Computed values

According to r2SCAN+rVV10, K$_2$Sb$_4$S$_7$ (space group C2/c, #15) has a unit cell volume of 1399 Å³ and a number of atoms in the cell of 52.

According to DFT-r2SCAN, Li2Mo3S4 (space group P1) has a unit cell volume of 296.6 Å³ and a number of formula units Z of 2.